SrBa2YTe4 in P2/m | DFT (PBEsol) | conventional cell volume 287.5 Å³ | number of atoms in the cell 8
ordered KI0.75Cl0.25 in Pm-3m | DFT-LDA | conventional cell volume 298.2 Å³ | number of atoms in the cell 8
CsPbSb in P63mc | optPBE-vdW | conventional cell volume 269.9 Å³ | number of formula units Z 2 | volume per atom 44.98 Å³
defect chalcopyrite ZnGa2S4 | HSEsol | conventional cell volume (14 atoms) 286.2 Å³ | volume per atom 20.44 Å³
Hf3ZrNi4Ga2BiSb in C2 | DFT (PBEsol) | conventional cell volume 424.5 Å³ | number of atoms in the cell 24
hexagonal TiB2 | r2SCAN meta-GGA | conventional cell volume 25.53 Å³ | number of formula units Z 1
FePt in R-3m | PET-OMat-S (machine-learned potential) | conventional cell volume (hexagonal axes) 84.39 Å³ | number of formula units Z 3 | volume per atom 14.06 Å³
Rb3Ac2US6 in C2/m | r2SCAN+rVV10 | conventional cell volume (24 atoms) 751.7 Å³
Pb5S2Te3 in I4/mmm | PET-MAD-S 1.6 (machine-learned potential) | conventional cell volume (20 atoms) 638.1 Å³
Zr3CN in R32 | SevenNet-0 (machine-learned potential) | conventional cell volume (hexagonal axes, 30 atoms) 459.0 Å³ | volume per atom 15.30 Å³
CrSbS3 in P3m1 | rev-vdW-DF2 | conventional cell volume 112.6 Å³ | number of formula units Z 1
Na2Te4O9 in P-1 | HSE06 hybrid DFT | conventional cell volume (30 atoms) 487.8 Å³